DFT results

formula; symmetry; method; result
orthorhombic BaIn4Ga2; Cmmm; DFT-r2SCAN; "mean Bader charge (Ba) 1.25 e; mean Bader charge (In) -0.11 e; mean Bader charge (Ga) -0.41 e"
orthorhombic CaPtGa3; Cmcm; DFT-r2SCAN; "colour CIELAB (L*) 81; colour CIELAB (a*) -1; colour CIELAB (b*) 5; colour CIELAB (C*) 6"
ScCo4Ga8; I4/mmm; DFT-r2SCAN; "field gradient Vzz (Sc) 2.67 ×10²¹ V/m²; field gradient's asymmetry (Sc) 0.00; quadrupole coupling size (Sc) 14.2 MHz; highest NQR line (Sc) 3.04 MHz; field gradient Vzz (Co) 0.65 ×10²¹ V/m²; field gradient's asymmetry (Co) 0.17"
CaGa2P2; P63/mmc; DFT-HSE06; "electronic permittivity 9.86; refractive index 3.14; birefringence 0.036; reflectance below the gap 0.267; electronic polarisability 18.7 Å³ per formula unit"